crystal & space group & method & result & measured \\
\hline
K2AuU2Se6 & C2/m & r2SCAN+rVV10 & E_hull 97 meV/atom; cohesive energy per atom 4.31 eV per atom; density ρ 5.88 g/cm^3; ΔEf with SOC -1.240 eV per atom & - \\
Na4PoSe & P4/mmm & r2SCAN+rVV10 & E_hull 20 meV/atom; cohesive energy per atom 2.69 eV per atom; density ρ 3.54 g/cm^3; ΔEf with SOC -1.041 eV per atom & - \\
lammerite (Cu3(AsO4)2) & P21/c & r2SCAN+U & E_hull 0.0 meV/atom; density ρ 5.24 g/cm^3 & density 5.263 g/cm³ (lammerite, X-ray density from cell) \\
UTl6O12 & R-3 & DFT-r2SCAN & E_hull 5 meV/atom; cohesive energy per atom 4.03 eV per atom; density ρ 10.18 g/cm^3; ΔEf with SOC -1.277 eV per atom & - \\
NaEuAs2O7 & C2 & DFT-r2SCAN & E_hull 27 meV/atom; cohesive energy per atom 4.60 eV per atom; density ρ 4.43 g/cm^3 & - \\
CaBaSbF7 & P21/c & DFT-r2SCAN & E_hull 71 meV/atom; cohesive energy per atom 4.78 eV per atom; density ρ 4.54 g/cm^3; ΔEf with SOC -3.490 eV per atom & - \\
ZnLiRbO2 & I-4m2 & DFT-r2SCAN & E_hull 0.0 meV/atom; cohesive energy per atom 3.58 eV per atom; density ρ 4.51 g/cm^3 & - \\
C22H14O3 & P-1 & r2SCAN+rVV10 & E_hull 217 meV/atom; cohesive energy per atom 5.50 eV per atom; density ρ 1.42 g/cm^3 & - \\
SnMnAg2Te4 & I-42m & r2SCAN+rVV10 & E_hull 44 meV/atom; cohesive energy per atom 3.13 eV per atom; density ρ 5.77 g/cm^3; ΔEf with SOC -0.217 eV per atom & - \\
Mn2Ba2F11 & P32 & r2SCAN+U & E_hull 67 meV/atom; density ρ 4.47 g/cm^3 & - \\
C10H32CoN6O16S2 & P-1 & r2SCAN+U+rVV10 & E_hull 99 meV/atom; density ρ 1.75 g/cm^3 & - \\
RbCeAlS4 & P21/m & r2SCAN+rVV10 & E_hull 71 meV/atom; cohesive energy per atom 4.73 eV per atom; density ρ 3.50 g/cm^3 & - \\
Mg2AgRbF6 & P4/mmm & DFT-r2SCAN & E_hull 11 meV/atom; cohesive energy per atom 4.38 eV per atom; density ρ 4.67 g/cm^3 & - \\
InAuRb2Br6 & P1 & r2SCAN+rVV10 & E_hull 52 meV/atom; cohesive energy per atom 2.92 eV per atom; density ρ 4.85 g/cm^3; ΔEf with SOC -1.209 eV per atom & - \\
Sc2CeK2Se6 & C2/m & r2SCAN+rVV10 & E_hull 33 meV/atom; cohesive energy per atom 4.67 eV per atom; density ρ 4.07 g/cm^3 & - \\
TlS3Br & P-1 & r2SCAN+rVV10 & E_hull 35 meV/atom; cohesive energy per atom 2.96 eV per atom; density ρ 4.44 g/cm^3; ΔEf with SOC -0.314 eV per atom & - \\
nickel(II) chromate (NiCrO4) & C2/m & r2SCAN+U & E_hull 20 meV/atom; density ρ 4.08 g/cm^3 & - \\
Cd(SeH)Br & C2/m & r2SCAN+rVV10 & E_hull 40 meV/atom; cohesive energy per atom 2.50 eV per atom; density ρ 4.34 g/cm^3 & - \\
BiK2RbBr6 & R3 & r2SCAN+rVV10 & E_hull 45 meV/atom; cohesive energy per atom 2.93 eV per atom; density ρ 3.61 g/cm^3; ΔEf with SOC -1.476 eV per atom & - \\
ScCaS2F & P4/nmm & DFT-r2SCAN & E_hull 70 meV/atom; cohesive energy per atom 5.38 eV per atom; density ρ 3.01 g/cm^3 & - \\
TiMnGeO6 & P42nm & r2SCAN+U & E_hull 22 meV/atom; density ρ 5.16 g/cm^3 & - \\
Ni2InTaO6 & R3 & r2SCAN+U & E_hull 41 meV/atom; density ρ 7.62 g/cm^3; ΔEf with SOC -2.088 eV per atom & - \\
Rb4NpPu3S8 & R-3m & r2SCAN+rVV10 & E_hull 0.0 meV/atom; cohesive energy per atom 4.70 eV per atom; density ρ 5.72 g/cm^3; ΔEf with SOC -1.921 eV per atom & - \\
zinc fluorotitanate (ZnTiF6) & R-3 & DFT-r2SCAN & E_hull 0.0 meV/atom; cohesive energy per atom 4.71 eV per atom; density ρ 3.65 g/cm^3 & - \\